Simulation summary

## C4H7ONICl (#2)
r2SCAN+rVV10 shifted to the HSE06 gap results
threshold energy for direct absorption of 1 per micrometer: 3.92 eV
calculated absorption onset energy minus bandgap: 0.03 eV
threshold energy for direct absorption of 10 per micrometer: 5.24 eV
direct contribution to the absorption coefficient at 589 nm: 0.00 per μm
ideal solar cell efficiency for a 0.5 μm thick absorber with direct absorption only: 0.1 %

## YSc6Te8 (#225)
r2SCAN+rVV10 results
ε″ (interband, 3 eV): 5.4
ε″ (interband, 5 eV): 7.1

## CsTaTeO6 (P312)
DFT (r2SCAN) results
E_above_hull: 106 meV per atom
atomization energy per atom: 5.17 eV atom⁻¹
ρ: 5.42 g/cc
formation energy with SOC: -2.055 eV atom⁻¹

## Ca2Cd2ZrSi3O12 (#142)
DFT (r2SCAN) results
magnetic moment: 0.0 Bohr magnetons per atom